We ran DFT (r2SCAN) on Sc4Pd2CuAg in R-3m and found that its energy above hull is 9 meV/atom, its cohesive energy is 4.46 eV/atom, its states at Fermi level is 0.70 per eV per atom, its unenhanced Sommerfeld coefficient is 13.20 mJ/(mol K²) and its density is 6.46 g/cm³. When Lu6Os6Ga16Si in Fm-3m is calculated with r²SCAN, harmonic, the ratio of the lowest phonon gap's upper edge to its lower (1 if there is no gap) by r2SCAN is 1.05, the zero-point energy by r2SCAN is 27.6 meV per atom and the vibrational entropy at 298 K by r2SCAN is 1064 J/(mol K). When a (100) slab of monoclinic Ni<sub>7</sub>Pd<sub>3</sub> in C2/m, monoclinic (slab thickness = 6.4 Å) is calculated with PBEsol+DMFT, the electronic heat capacity coefficient γ is 369.3 mJ/(mol K²). When Zr4O in R-3 is calculated with DFT (r2SCAN), the energy above hull is 0.0 meV/atom, the cohesive energy is 6.34 eV/atom, the states at Fermi level is 0.34 per eV per atom, the unenhanced Sommerfeld coefficient is 4.00 mJ/(mol K²) and the density is 6.61 g/cm³. We ran DFT (r2SCAN) on tetragonal Ag<sub>4</sub>MgSc<sub>3</sub> in P4/mmm, tetragonal and found that its energy above hull is 12 meV/atom, its cohesive energy is 3.41 eV/atom, its states at Fermi level is 0.66 per eV per atom, its unenhanced Sommerfeld coefficient is 12.40 mJ/(mol K²) and its density is 6.28 g/cm³. When δ′-NbN in P63/mmc is calculated with DFT (r2SCAN), the energy above hull is 27 meV/atom, the cohesive energy is 6.92 eV/atom, the states at Fermi level is 0.17 per eV per atom, the unenhanced Sommerfeld coefficient is 0.82 mJ/(mol K²) and the density is 8.33 g/cm³. Experimentally, NbN (phase not stated) has a cohesive energy of 347 kcal/mol, a Sommerfeld coefficient of 2.6 mJ/(mol K²) (low-temperature specific heat) and a density of 8470 kg/m³. When Nb3Ir in Pm-3n is calculated with DFT (r2SCAN), the vibrational entropy (50 K) is 10.0 J/(mol K), the vibrational entropy (100 K) is 40.8 J/(mol K), the vibrational entropy (200 K) is 94.4 J/(mol K), the vibrational entropy (298 K) is 131.2 J/(mol K), the vibrational entropy (600 K) is 198.8 J/(mol K) and the vibrational entropy (1000 K) is 249.2 J/(mol K). When orthorhombic GeOF<sub>2</sub> in Pnna, orthorhombic is calculated with r²SCAN+rVV10, the isochoric heat capacity (50 K) is 20.4 J/(mol K), the isochoric heat capacity (100 K) is 40.8 J/(mol K), the isochoric heat capacity (200 K) is 62.4 J/(mol K), the isochoric heat capacity (298 K) is 74.8 J/(mol K), the isochoric heat capacity (600 K) is 91.2 J/(mol K) and the isochoric heat capacity (1000 K) is 96.4 J/(mol K).